| formula | space group | theory | result |
|---|---|---|---|
| tetragonal Ti<sub>4</sub>MoIr<sub>5</sub> | P4/mmm | r2SCAN meta-GGA | plasma energy ħω_p 5.41 eV; √⟨v_F²⟩ 4.52 ×10⁵ m/s; figure of merit ρ<sub>0λ</sub> 8.64 ×10⁻¹⁶ Ω m²; smallest principal plasma frequency 4.97 eV; max. plasma freq. 5.62 eV; ρλ product along the best axis 7.71 ×10⁻¹⁶ Ω m² |
| orthorhombic Fe<sub>5</sub>Ni<sub>6</sub>Cu | Cmmm | r2SCAN meta-GGA | plasma energy ħω_p 5.88 eV; √⟨v_F²⟩ 5.04 ×10⁵ m/s; figure of merit ρ<sub>0λ</sub> 10.4 ×10⁻¹⁶ Ω m²; smallest principal plasma frequency 5.78 eV; max. plasma freq. 5.98 eV; ρλ product along the best axis 8.91 ×10⁻¹⁶ Ω m² |
| tetragonal Zr<sub>4</sub>GeSb | P4/mcc | r2SCAN meta-GGA | plasma energy ħω_p 3.13 eV; √⟨v_F²⟩ 4.53 ×10⁵ m/s; figure of merit ρ<sub>0λ</sub> 25.1 ×10⁻¹⁶ Ω m²; smallest principal plasma frequency 1.73 eV; max. plasma freq. 4.83 eV; ρλ product along the best axis 11.7 ×10⁻¹⁶ Ω m² |
| Ag2ZnGa | Fm-3m | r2SCAN meta-GGA | plasma energy ħω_p 8.05 eV; √⟨v_F²⟩ 14.4 ×10⁵ m/s; figure of merit ρ<sub>0λ</sub> 11.3 ×10⁻¹⁶ Ω m² |
| hexagonal SrPt<sub>2</sub>Zn<sub>3</sub> | P6/mmm | r2SCAN meta-GGA | plasma energy ħω_p 4.80 eV; √⟨v_F²⟩ 6.83 ×10⁵ m/s; figure of merit ρ<sub>0λ</sub> 15.7 ×10⁻¹⁶ Ω m²; smallest principal plasma frequency 3.87 eV; max. plasma freq. 6.26 eV; ρλ product along the best axis 10.3 ×10⁻¹⁶ Ω m² |
| cubic La<sub>2</sub>CuZn | Fm-3m | r2SCAN meta-GGA | plasma energy ħω_p 4.66 eV; √⟨v_F²⟩ 4.31 ×10⁵ m/s; figure of merit ρ<sub>0λ</sub> 11.8 ×10⁻¹⁶ Ω m² |
| cubic VCrZn<sub>4</sub> | F-43m | r2SCAN meta-GGA | plasma energy ħω_p 2.54 eV; √⟨v_F²⟩ 2.74 ×10⁵ m/s; figure of merit ρ<sub>0λ</sub> 24.6 ×10⁻¹⁶ Ω m²; spin polarization of the current 4 % |
| MgCuZn3 | Cmcm | r2SCAN meta-GGA | plasma energy ħω_p 6.25 eV; √⟨v_F²⟩ 9.14 ×10⁵ m/s; figure of merit ρ<sub>0λ</sub> 12.4 ×10⁻¹⁶ Ω m²; smallest principal plasma frequency 5.03 eV; max. plasma freq. 7.19 eV; ρλ product along the best axis 10.2 ×10⁻¹⁶ Ω m² |
| tetragonal HfCuGa<sub>2</sub> | P4/mmm | r2SCAN meta-GGA | plasma energy ħω_p 5.38 eV; √⟨v_F²⟩ 7.65 ×10⁵ m/s; figure of merit ρ<sub>0λ</sub> 14.0 ×10⁻¹⁶ Ω m²; smallest principal plasma frequency 5.12 eV; max. plasma freq. 5.86 eV; ρλ product along the best axis 11.3 ×10⁻¹⁶ Ω m² |
| tetragonal Rh<sub>3</sub>Ir<sub>2</sub>Pt | P4/mmm | r2SCAN meta-GGA | plasma energy ħω_p 7.98 eV; √⟨v_F²⟩ 5.51 ×10⁵ m/s; figure of merit ρ<sub>0λ</sub> 4.56 ×10⁻¹⁶ Ω m²; smallest principal plasma frequency 7.06 eV; max. plasma freq. 8.40 eV; ρλ product along the best axis 4.11 ×10⁻¹⁶ Ω m² |
| Cu11As3 | Amm2 | r2SCAN meta-GGA | plasma energy ħω_p 3.76 eV; √⟨v_F²⟩ 6.00 ×10⁵ m/s; figure of merit ρ<sub>0λ</sub> 22.5 ×10⁻¹⁶ Ω m²; smallest principal plasma frequency 2.53 eV; max. plasma freq. 5.02 eV; ρλ product along the best axis 14.1 ×10⁻¹⁶ Ω m² |
| hexagonal LaNiRh | P-6m2 | r2SCAN meta-GGA | plasma energy ħω_p 2.10 eV; √⟨v_F²⟩ 4.18 ×10⁵ m/s; figure of merit ρ<sub>0λ</sub> 49.5 ×10⁻¹⁶ Ω m²; smallest principal plasma frequency 2.00 eV; max. plasma freq. 2.28 eV; ρλ product along the best axis 49.0 ×10⁻¹⁶ Ω m² |
| Pt4Zn5Ga2 | P2/m | r2SCAN meta-GGA | plasma energy ħω_p 5.67 eV; √⟨v_F²⟩ 8.88 ×10⁵ m/s; figure of merit ρ<sub>0λ</sub> 14.2 ×10⁻¹⁶ Ω m²; smallest principal plasma frequency 5.45 eV; max. plasma freq. 5.87 eV; ρλ product along the best axis 12.6 ×10⁻¹⁶ Ω m² |
| tetragonal ScZnGa<sub>2</sub> | P4/mmm | r2SCAN meta-GGA | plasma energy ħω_p 5.94 eV; √⟨v_F²⟩ 9.02 ×10⁵ m/s; figure of merit ρ<sub>0λ</sub> 13.3 ×10⁻¹⁶ Ω m²; smallest principal plasma frequency 5.84 eV; max. plasma freq. 6.13 eV; ρλ product along the best axis 12.2 ×10⁻¹⁶ Ω m² |
| tetragonal Ca<sub>2</sub>Ag<sub>4</sub>Zn<sub>3</sub>Al | P-4m2 | r2SCAN meta-GGA | plasma energy ħω_p 5.67 eV; √⟨v_F²⟩ 7.37 ×10⁵ m/s; figure of merit ρ<sub>0λ</sub> 12.1 ×10⁻¹⁶ Ω m²; smallest principal plasma frequency 4.69 eV; max. plasma freq. 6.10 eV; ρλ product along the best axis 10.3 ×10⁻¹⁶ Ω m² |
| triclinic PdCrTe<sub>6</sub> | P-1 | r2SCAN+rVV10 | plasma energy ħω_p 1.98 eV; √⟨v_F²⟩ 3.27 ×10⁵ m/s; figure of merit ρ<sub>0λ</sub> 44.1 ×10⁻¹⁶ Ω m²; smallest principal plasma frequency 1.67 eV; max. plasma freq. 2.31 eV; ρλ product along the best axis 33.0 ×10⁻¹⁶ Ω m² |
| orthorhombic Sc<sub>4</sub>InBiO | Cmcm | r2SCAN meta-GGA | plasma energy ħω_p 2.10 eV; √⟨v_F²⟩ 2.70 ×10⁵ m/s; figure of merit ρ<sub>0λ</sub> 31.6 ×10⁻¹⁶ Ω m²; smallest principal plasma frequency 1.88 eV; max. plasma freq. 2.27 eV; ρλ product along the best axis 27.7 ×10⁻¹⁶ Ω m² |
| tetragonal Ta<sub>4</sub>CoP | I422 | r2SCAN meta-GGA | plasma energy ħω_p 1.69 eV; √⟨v_F²⟩ 2.44 ×10⁵ m/s; figure of merit ρ<sub>0λ</sub> 47.7 ×10⁻¹⁶ Ω m²; smallest principal plasma frequency 1.55 eV; max. plasma freq. 1.93 eV; ρλ product along the best axis 40.8 ×10⁻¹⁶ Ω m² |
| cubic LaYMgZn | F-43m | r2SCAN meta-GGA | plasma energy ħω_p 3.01 eV; √⟨v_F²⟩ 2.85 ×10⁵ m/s; figure of merit ρ<sub>0λ</sub> 16.8 ×10⁻¹⁶ Ω m² |
| monoclinic ScMg<sub>2</sub>Ag<sub>8</sub> | C2/m | r2SCAN meta-GGA | plasma energy ħω_p 4.97 eV; √⟨v_F²⟩ 7.50 ×10⁵ m/s; figure of merit ρ<sub>0λ</sub> 15.5 ×10⁻¹⁶ Ω m²; smallest principal plasma frequency 4.52 eV; max. plasma freq. 5.18 eV; ρλ product along the best axis 14.2 ×10⁻¹⁶ Ω m² |
| hexagonal ordered SrZnSn<sub>0.5</sub>Si<sub>0.5</sub> | P-6m2 | r2SCAN meta-GGA | plasma energy ħω_p 1.83 eV; √⟨v_F²⟩ 3.74 ×10⁵ m/s; figure of merit ρ<sub>0λ</sub> 67.4 ×10⁻¹⁶ Ω m²; smallest principal plasma frequency 0.83 eV; max. plasma freq. 2.17 eV; ρλ product along the best axis 50.4 ×10⁻¹⁶ Ω m² |
| tetragonal MnFeZnGa | I-4m2 | r2SCAN meta-GGA | plasma energy ħω_p 5.68 eV; √⟨v_F²⟩ 6.75 ×10⁵ m/s; figure of merit ρ<sub>0λ</sub> 13.0 ×10⁻¹⁶ Ω m²; smallest principal plasma frequency 5.30 eV; max. plasma freq. 6.37 eV; ρλ product along the best axis 12.1 ×10⁻¹⁶ Ω m² |
| cubic TaWMn<sub>4</sub> | F-43m | r2SCAN meta-GGA | plasma energy ħω_p 1.88 eV; √⟨v_F²⟩ 1.41 ×10⁵ m/s; figure of merit ρ<sub>0λ</sub> 22.0 ×10⁻¹⁶ Ω m² |
| Sc6RuAs2 | P-62m | r2SCAN meta-GGA | plasma energy ħω_p 1.67 eV; √⟨v_F²⟩ 1.84 ×10⁵ m/s; figure of merit ρ<sub>0λ</sub> 35.0 ×10⁻¹⁶ Ω m²; smallest principal plasma frequency 1.37 eV; max. plasma freq. 2.15 eV; ρλ product along the best axis 21.7 ×10⁻¹⁶ Ω m² |
| orthorhombic MgPd<sub>5</sub> | Cmmm | r2SCAN meta-GGA | plasma energy ħω_p 4.78 eV; √⟨v_F²⟩ 3.49 ×10⁵ m/s; figure of merit ρ<sub>0λ</sub> 10.1 ×10⁻¹⁶ Ω m²; smallest principal plasma frequency 3.98 eV; max. plasma freq. 5.25 eV; ρλ product along the best axis 8.16 ×10⁻¹⁶ Ω m² |
| tetragonal LaNiCuIn<sub>2</sub> | P4/nmm | r2SCAN meta-GGA | plasma energy ħω_p 4.49 eV; √⟨v_F²⟩ 5.06 ×10⁵ m/s; figure of merit ρ<sub>0λ</sub> 12.9 ×10⁻¹⁶ Ω m²; smallest principal plasma frequency 3.58 eV; max. plasma freq. 4.88 eV; ρλ product along the best axis 10.8 ×10⁻¹⁶ Ω m² |
| Hf2TiB2 | Immm | r2SCAN meta-GGA | plasma energy ħω_p 2.95 eV; √⟨v_F²⟩ 3.72 ×10⁵ m/s; figure of merit ρ<sub>0λ</sub> 22.5 ×10⁻¹⁶ Ω m²; smallest principal plasma frequency 2.53 eV; max. plasma freq. 3.64 eV; ρλ product along the best axis 15.3 ×10⁻¹⁶ Ω m² |
| tetragonal Ti<sub>4</sub>CoRh<sub>3</sub> | P4/mmm | r2SCAN meta-GGA | plasma energy ħω_p 3.96 eV; √⟨v_F²⟩ 3.16 ×10⁵ m/s; figure of merit ρ<sub>0λ</sub> 10.9 ×10⁻¹⁶ Ω m²; smallest principal plasma frequency 2.91 eV; max. plasma freq. 4.39 eV; ρλ product along the best axis 9.01 ×10⁻¹⁶ Ω m² |
| Y2Ru2Al | Immm | r2SCAN meta-GGA | plasma energy ħω_p 3.45 eV; √⟨v_F²⟩ 3.64 ×10⁵ m/s; figure of merit ρ<sub>0λ</sub> 17.3 ×10⁻¹⁶ Ω m²; smallest principal plasma frequency 2.83 eV; max. plasma freq. 3.89 eV; ρλ product along the best axis 13.6 ×10⁻¹⁶ Ω m² |
| rhombohedral V<sub>2</sub>GaN | R3m | r2SCAN meta-GGA | plasma energy ħω_p 3.39 eV; √⟨v_F²⟩ 2.86 ×10⁵ m/s; figure of merit ρ<sub>0λ</sub> 13.4 ×10⁻¹⁶ Ω m²; smallest principal plasma frequency 2.11 eV; max. plasma freq. 3.87 eV; ρλ product along the best axis 10.9 ×10⁻¹⁶ Ω m² |
| Ca2Pd4Zn3 | Cmce | r2SCAN meta-GGA | plasma energy ħω_p 3.63 eV; √⟨v_F²⟩ 5.16 ×10⁵ m/s; figure of merit ρ<sub>0λ</sub> 20.7 ×10⁻¹⁶ Ω m²; smallest principal plasma frequency 3.37 eV; max. plasma freq. 3.80 eV; ρλ product along the best axis 18.4 ×10⁻¹⁶ Ω m² |
| tetragonal ordered LaPt<sub>2</sub>Sb<sub>0.5</sub>As<sub>1.5</sub> | P-4m2 | r2SCAN meta-GGA | plasma energy ħω_p 3.75 eV; √⟨v_F²⟩ 6.30 ×10⁵ m/s; figure of merit ρ<sub>0λ</sub> 23.2 ×10⁻¹⁶ Ω m²; smallest principal plasma frequency 2.73 eV; max. plasma freq. 4.17 eV; ρλ product along the best axis 18.5 ×10⁻¹⁶ Ω m² |